First-principles data

[r²SCAN] tetragonal RbAu₄In₂ in No. 140: rubidium electric field gradient (Vzz) = 9.07 ×10²¹ V/m², ηQ(Rb) = 0.00, magnitude of e²qQ/h at the Rb site = 29.3 MHz, frequency of the uppermost Rb NQR line = 14.6 MHz, indium electric field gradient (Vzz) = -14.1 ×10²¹ V/m², ηQ(In) = 0.42
[r2SCAN+rVV10] triclinic C₂H₁₈F₆N₈O₂Si in No. 2: silicon electric field gradient (Vzz) = 0.35 ×10²¹ V/m², ηQ(Si) = 0.16, carbon electric field gradient (Vzz) = 2.63 ×10²¹ V/m², ηQ(C) = 0.10, oxygen electric field gradient (Vzz) = -13.9 ×10²¹ V/m², ηQ(O) = 0.82
[r2SCAN+rVV10] monoclinic RbMnSbTe₃ in No. 11: rubidium electric field gradient (Vzz) = -1.50 ×10²¹ V/m², ηQ(Rb) = 0.32, magnitude of e²qQ/h at the Rb site = 4.85 MHz, frequency of the uppermost Rb NQR line = 2.47 MHz, manganese electric field gradient (Vzz) = -0.99 ×10²¹ V/m², ηQ(Mn) = 0.08
[r²SCAN] monoclinic AgZnGaS₃ in No. 8: silver electric field gradient (Vzz) = -3.28 ×10²¹ V/m², ηQ(Ag) = 0.12, zinc electric field gradient (Vzz) = 2.35 ×10²¹ V/m², ηQ(Zn) = 0.79, magnitude of e²qQ/h at the Zn site = 6.93 MHz, frequency of the uppermost Zn NQR line = 1.90 MHz
[r²SCAN] orthorhombic RhAsSe in No. 29: selenium electric field gradient (Vzz) = 14.4 ×10²¹ V/m², ηQ(Se) = 0.05
[r²SCAN] trigonal Ho₇Co₆Sn₂₃ in No. 164: cobalt electric field gradient (Vzz) = -1.81 ×10²¹ V/m², ηQ(Co) = 0.96, magnitude of e²qQ/h at the Co site = 18.4 MHz, frequency of the uppermost Co NQR line = 3.55 MHz
[r²SCAN] orthorhombic AcMgON in No. 29: magnesium electric field gradient (Vzz) = -0.97 ×10²¹ V/m², ηQ(Mg) = 0.99, magnitude of e²qQ/h at the Mg site = 4.65 MHz, frequency of the uppermost Mg NQR line = 1.23 MHz, actinium electric field gradient (Vzz) = -33.6 ×10²¹ V/m², ηQ(Ac) = 0.33
[r2SCAN+rVV10] triclinic C₁₄H₂₈N₂O₆ in No. 2: nitrogen electric field gradient (Vzz) = -3.51 ×10²¹ V/m², ηQ(N) = 0.85, magnitude of e²qQ/h at the N site = 1.74 MHz, frequency of the uppermost N NQR line = 1.67 MHz